Computed values

crystal & space group & method & remark & ΔE relative to the I-42m configuration [meV atom⁻¹] \\
\hline
Cd2GeSe4 & P1, no. 1 & r2SCAN & - & 72.25 \\
Rb2CsNbO4 & Aem2 & LDA & doubtful: it includes the strain energy of another functional's geometry & 17.83 \\